## BiMn2Ni9 (P4/mmm)
r2SCAN results
unit cell volume: 144.2 Å³
number of atoms in the cell: 12

## LiGdAg2Ir2(SO4)6 (Cc)
r2SCAN results
volume of the unit cell: 1780 Å³
number of atoms in the cell: 144

## GaHf2N (R-3m)
BEEF-vdW results
unit cell volume (hexagonal axes, 12 atoms): 187.6 Å³

## Be2Cd3S3Te2 (R3m)
r2SCAN results
volume of the unit cell (hexagonal axes): 731.5 Å³
number of atoms in the cell: 30

## Al2Bi2Se5 (P-3m1)
rev-vdW-DF2 results
volume of the unit cell: 220.5 Å³
number of formula units Z: 1

## monoclinic gallium oxide
PBEsol results
cell volume (20 atoms): 211.6 Å³

## CGe2PbSi2 (P3m1)
HSE06 results
volume of the unit cell (6 atoms): 121.5 Å³

## InMgZn (P-62m)
r2SCAN results
cell volume V: 179.1 Å³
number of atoms in the cell: 9

## NiO4PbRb2 (P2/m)
CHGNet 0.3.0 (machine-learned potential) results
conventional cell volume: 125.8 Å³
number of formula units Z: 1
volume per atom: 15.73 Å³

## BePaRh3 (Pm-3m)
r2SCAN results
cell volume V (Z = 1): 75.25 Å³

## TiO2 (titanium dioxide) (C2221)
PET-OMAD-S (machine-learned potential) results
volume of the conventional unit cell: 578.1 Å³
number of atoms in the cell: 24
volume per atom: 24.09 Å³

## Sn2GeSiO8 (P-4m2)
AM05 results
cell volume (12 atoms): 290.8 Å³

## Tl2Fe(SO4)2·6H2O Tutton salt
r2SCAN+U results
cell volume: 683.2 Å³
number of formula units Z: 2

## RbPO3 (rubidium metaphosphate) (P21/c)
r2SCAN results
conventional cell volume (20 atoms): 331.8 Å³

## CdGaSbTe (R3m)
HSE06+D3 results
unit cell volume (hexagonal axes): 363.8 Å³
number of formula units Z: 3

## Li6O8PV (Pm)
PET-OMat-S (machine-learned potential) results
volume of the unit cell: 166.7 Å³
number of atoms in the cell: 16
volume per atom: 10.42 Å³

## Al3CaRu2 (P4/mmm)
HSE06 results
unit cell volume: 98.01 Å³
number of formula units Z: 1

## Li2TbTe4Y (C2/m)
r2SCAN+rVV10 results
volume of the unit cell: 913.3 Å³
number of formula units Z: 4

## CoCsH6Zn (P312)
PBEsol results
volume of the conventional unit cell (Z = 1): 106.1 Å³

## cubic potassium cadmium fluoride (Pm-3m)
PBE results
unit cell volume: 89.11 Å³
number of atoms in the cell: 5

## AlInSe2 (R3m)
AM05 results
volume of the unit cell (hexagonal axes): 279.8 Å³
number of formula units Z: 3
volume per atom: 23.31 Å³

## Ba4Mg3Cd (Im-3m)
PET-OMat-S (machine-learned potential) results
cell volume: 659.0 Å³
number of formula units Z: 2

## Ba3Nb2O7 (Cmmm)
r2SCAN+rVV10 results
conventional cell volume (Z = 2): 361.7 Å³
volume per atom: 15.07 Å³

## CoMg3Mn6O16 (P3m1)
SevenNet-l3i5 (machine-learned potential) results
remark: not the ground state
unit cell volume: 277.9 Å³
number of atoms in the cell: 26